{"formula": "2H-FeAgO2", "sg": "P6_3/mmc", "xc": "r²SCAN+U", "heat capacity at 50 K and constant volume [J/(mol K)]": 17.2, "heat capacity at 100 K and constant volume [J/(mol K)]": 37.6, "heat capacity at 200 K and constant volume [J/(mol K)]": 66.4, "heat capacity at 298 K and constant volume [J/(mol K)]": 80.8, "heat capacity at 600 K and constant volume [J/(mol K)]": 94.4, "heat capacity at 1000 K and constant volume [J/(mol K)]": 97.6}
{"formula": "FeAs2", "sg": "Pnnm", "xc": "r2SCAN", "heat capacity at 50 K and constant volume [J/(mol K)]": 9.0, "heat capacity at 100 K and constant volume [J/(mol K)]": 34.2, "heat capacity at 200 K and constant volume [J/(mol K)]": 59.4, "heat capacity at 298 K and constant volume [J/(mol K)]": 67.2, "heat capacity at 600 K and constant volume [J/(mol K)]": 72.9, "heat capacity at 1000 K and constant volume [J/(mol K)]": 74.1, "observed": "heat capacity 74.4 J/(mol K) (löllingite, natural mineral)"}
{"formula": "TaO2I", "sg": "Cmcm", "xc": "r²SCAN+rVV10", "heat capacity at 50 K and constant volume [J/(mol K)]": 23.6, "heat capacity at 100 K and constant volume [J/(mol K)]": 46.8, "heat capacity at 200 K and constant volume [J/(mol K)]": 70.0, "heat capacity at 298 K and constant volume [J/(mol K)]": 81.6, "heat capacity at 600 K and constant volume [J/(mol K)]": 93.6, "heat capacity at 1000 K and constant volume [J/(mol K)]": 97.6}
{"formula": "W2NaK3O8", "sg": "C2/c", "xc": "r2SCAN", "heat capacity at 50 K and constant volume [J/(mol K)]": 99, "heat capacity at 100 K and constant volume [J/(mol K)]": 176, "heat capacity at 200 K and constant volume [J/(mol K)]": 246, "heat capacity at 298 K and constant volume [J/(mol K)]": 280, "heat capacity at 600 K and constant volume [J/(mol K)]": 323, "heat capacity at 1000 K and constant volume [J/(mol K)]": 339}
{"formula": "RhTeCl", "sg": "C2/m", "xc": "r²SCAN+rVV10", "heat capacity at 50 K and constant volume [J/(mol K)]": 20.1, "heat capacity at 100 K and constant volume [J/(mol K)]": 46.8, "heat capacity at 200 K and constant volume [J/(mol K)]": 65.7, "heat capacity at 298 K and constant volume [J/(mol K)]": 70.5, "heat capacity at 600 K and constant volume [J/(mol K)]": 73.8, "heat capacity at 1000 K and constant volume [J/(mol K)]": 74.4}
{"formula": "SnHg2SiP4", "sg": "I-4", "xc": "r2SCAN", "heat capacity at 50 K and constant volume [J/(mol K)]": 60.8, "heat capacity at 100 K and constant volume [J/(mol K)]": 102.4, "heat capacity at 200 K and constant volume [J/(mol K)]": 156.0, "heat capacity at 298 K and constant volume [J/(mol K)]": 176.8, "heat capacity at 600 K and constant volume [J/(mol K)]": 193.6, "heat capacity at 1000 K and constant volume [J/(mol K)]": 197.6}
{"formula": "Cu3TaTe2Se2", "sg": "Cmm2", "xc": "r²SCAN+rVV10", "heat capacity at 50 K and constant volume [J/(mol K)]": 72.8, "heat capacity at 100 K and constant volume [J/(mol K)]": 140.0, "heat capacity at 200 K and constant volume [J/(mol K)]": 180.0, "heat capacity at 298 K and constant volume [J/(mol K)]": 190.4, "heat capacity at 600 K and constant volume [J/(mol K)]": 197.6, "heat capacity at 1000 K and constant volume [J/(mol K)]": 198.4}
{"formula": "Ba2P2Se6", "sg": "P2_1/c", "xc": "r²SCAN+rVV10", "heat capacity at 50 K and constant volume [J/(mol K)]": 104, "heat capacity at 100 K and constant volume [J/(mol K)]": 167, "heat capacity at 200 K and constant volume [J/(mol K)]": 212, "heat capacity at 298 K and constant volume [J/(mol K)]": 229, "heat capacity at 600 K and constant volume [J/(mol K)]": 244, "heat capacity at 1000 K and constant volume [J/(mol K)]": 247}
{"formula": "ZrBa4O6", "sg": "R-3c", "xc": "r2SCAN", "heat capacity at 50 K and constant volume [J/(mol K)]": 70, "heat capacity at 100 K and constant volume [J/(mol K)]": 140, "heat capacity at 200 K and constant volume [J/(mol K)]": 213, "heat capacity at 298 K and constant volume [J/(mol K)]": 242, "heat capacity at 600 K and constant volume [J/(mol K)]": 265, "heat capacity at 1000 K and constant volume [J/(mol K)]": 271}
{"formula": "ULa6O12", "sg": "R-3", "xc": "r2SCAN", "heat capacity at 50 K and constant volume [J/(mol K)]": 78, "heat capacity at 100 K and constant volume [J/(mol K)]": 198, "heat capacity at 200 K and constant volume [J/(mol K)]": 340, "heat capacity at 298 K and constant volume [J/(mol K)]": 401, "heat capacity at 600 K and constant volume [J/(mol K)]": 452, "heat capacity at 1000 K and constant volume [J/(mol K)]": 466}
{"formula": "CaSb2F12", "sg": "P-1", "xc": "r²SCAN+rVV10", "heat capacity at 50 K and constant volume [J/(mol K)]": 81, "heat capacity at 100 K and constant volume [J/(mol K)]": 159, "heat capacity at 200 K and constant volume [J/(mol K)]": 253, "heat capacity at 298 K and constant volume [J/(mol K)]": 302, "heat capacity at 600 K and constant volume [J/(mol K)]": 351, "heat capacity at 1000 K and constant volume [J/(mol K)]": 366}
{"formula": "gamma-BeNa2F4", "xc": "r2SCAN", "heat capacity at 50 K and constant volume [J/(mol K)]": 23.8, "heat capacity at 100 K and constant volume [J/(mol K)]": 67.2, "heat capacity at 200 K and constant volume [J/(mol K)]": 115.5, "heat capacity at 298 K and constant volume [J/(mol K)]": 137.9, "heat capacity at 600 K and constant volume [J/(mol K)]": 162.4, "heat capacity at 1000 K and constant volume [J/(mol K)]": 170.1}
{"formula": "SrBaS2", "sg": "R-3m", "xc": "r²SCAN+rVV10", "heat capacity at 50 K and constant volume [J/(mol K)]": 33.6, "heat capacity at 100 K and constant volume [J/(mol K)]": 68.8, "heat capacity at 200 K and constant volume [J/(mol K)]": 90.0, "heat capacity at 298 K and constant volume [J/(mol K)]": 95.2, "heat capacity at 600 K and constant volume [J/(mol K)]": 98.4, "heat capacity at 1000 K and constant volume [J/(mol K)]": 99.2}
{"formula": "CaH4C4O6", "sg": "C2221", "xc": "r2SCAN", "heat capacity at 50 K and constant volume [J/(mol K)]": 27, "heat capacity at 100 K and constant volume [J/(mol K)]": 70, "heat capacity at 200 K and constant volume [J/(mol K)]": 130, "heat capacity at 298 K and constant volume [J/(mol K)]": 172, "heat capacity at 600 K and constant volume [J/(mol K)]": 260, "heat capacity at 1000 K and constant volume [J/(mol K)]": 312}
{"formula": "Mg2Cd2TeSe3", "sg": "C2", "xc": "r²SCAN+rVV10", "heat capacity at 50 K and constant volume [J/(mol K)]": 76.8, "heat capacity at 100 K and constant volume [J/(mol K)]": 134.4, "heat capacity at 200 K and constant volume [J/(mol K)]": 176.8, "heat capacity at 298 K and constant volume [J/(mol K)]": 188.8, "heat capacity at 600 K and constant volume [J/(mol K)]": 196.8, "heat capacity at 1000 K and constant volume [J/(mol K)]": 198.4}
{"formula": "AgSbTeO6", "sg": "P-31c", "xc": "r2SCAN", "heat capacity at 50 K and constant volume [J/(mol K)]": 36.9, "heat capacity at 100 K and constant volume [J/(mol K)]": 72.9, "heat capacity at 200 K and constant volume [J/(mol K)]": 130.5, "heat capacity at 298 K and constant volume [J/(mol K)]": 166.5, "heat capacity at 600 K and constant volume [J/(mol K)]": 206.1, "heat capacity at 1000 K and constant volume [J/(mol K)]": 217.8}
{"formula": "SrFe2S4O12", "sg": "P2/m", "xc": "r²SCAN+U", "heat capacity at 50 K and constant volume [J/(mol K)]": 57, "heat capacity at 100 K and constant volume [J/(mol K)]": 150, "heat capacity at 200 K and constant volume [J/(mol K)]": 268, "heat capacity at 298 K and constant volume [J/(mol K)]": 334, "heat capacity at 600 K and constant volume [J/(mol K)]": 424, "heat capacity at 1000 K and constant volume [J/(mol K)]": 454}
{"formula": "RhMnSrO6", "sg": "P312", "xc": "r2SCAN", "heat capacity at 50 K and constant volume [J/(mol K)]": 27.0, "heat capacity at 100 K and constant volume [J/(mol K)]": 66.6, "heat capacity at 200 K and constant volume [J/(mol K)]": 131.4, "heat capacity at 298 K and constant volume [J/(mol K)]": 169.2, "heat capacity at 600 K and constant volume [J/(mol K)]": 207.9, "heat capacity at 1000 K and constant volume [J/(mol K)]": 217.8}
{"formula": "VAgRb2Se4", "sg": "Fddd", "xc": "r²SCAN+rVV10", "heat capacity at 50 K and constant volume [J/(mol K)]": 98.4, "heat capacity at 100 K and constant volume [J/(mol K)]": 148.0, "heat capacity at 200 K and constant volume [J/(mol K)]": 180.0, "heat capacity at 298 K and constant volume [J/(mol K)]": 189.6, "heat capacity at 600 K and constant volume [J/(mol K)]": 196.8, "heat capacity at 1000 K and constant volume [J/(mol K)]": 198.4}
{"formula": "Ru7W", "sg": "P-6m2", "xc": "r2SCAN", "heat capacity at 50 K and constant volume [J/(mol K)]": 32.8, "heat capacity at 100 K and constant volume [J/(mol K)]": 112.0, "heat capacity at 200 K and constant volume [J/(mol K)]": 170.4, "heat capacity at 298 K and constant volume [J/(mol K)]": 185.6, "heat capacity at 600 K and constant volume [J/(mol K)]": 196.0, "heat capacity at 1000 K and constant volume [J/(mol K)]": 198.4}
{"formula": "Ca2MnAs2", "sg": "Cmc21", "xc": "r2SCAN", "heat capacity at 50 K and constant volume [J/(mol K)]": 35.5, "heat capacity at 100 K and constant volume [J/(mol K)]": 81.5, "heat capacity at 200 K and constant volume [J/(mol K)]": 111.0, "heat capacity at 298 K and constant volume [J/(mol K)]": 118.0, "heat capacity at 600 K and constant volume [J/(mol K)]": 123.0, "heat capacity at 1000 K and constant volume [J/(mol K)]": 124.0}
{"formula": "Be3K4O5", "sg": "C2/c", "xc": "r2SCAN", "heat capacity at 50 K and constant volume [J/(mol K)]": 54, "heat capacity at 100 K and constant volume [J/(mol K)]": 116, "heat capacity at 200 K and constant volume [J/(mol K)]": 181, "heat capacity at 298 K and constant volume [J/(mol K)]": 218, "heat capacity at 600 K and constant volume [J/(mol K)]": 270, "heat capacity at 1000 K and constant volume [J/(mol K)]": 287}
{"formula": "LaBa2SbO6", "sg": "R-3", "xc": "r2SCAN", "heat capacity at 50 K and constant volume [J/(mol K)]": 58, "heat capacity at 100 K and constant volume [J/(mol K)]": 115, "heat capacity at 200 K and constant volume [J/(mol K)]": 178, "heat capacity at 298 K and constant volume [J/(mol K)]": 208, "heat capacity at 600 K and constant volume [J/(mol K)]": 237, "heat capacity at 1000 K and constant volume [J/(mol K)]": 245}
{"formula": "SmKTe2", "sg": "R-3m", "xc": "r²SCAN+rVV10", "heat capacity at 50 K and constant volume [J/(mol K)]": 53.2, "heat capacity at 100 K and constant volume [J/(mol K)]": 83.2, "heat capacity at 200 K and constant volume [J/(mol K)]": 95.2, "heat capacity at 298 K and constant volume [J/(mol K)]": 97.6, "heat capacity at 600 K and constant volume [J/(mol K)]": 99.2, "heat capacity at 1000 K and constant volume [J/(mol K)]": 99.6}